[rVV10] MgIn2Cl4 (space group C2/m): min. optical phonon freq. at Γ (imag. as negative) = 30.71 cm⁻¹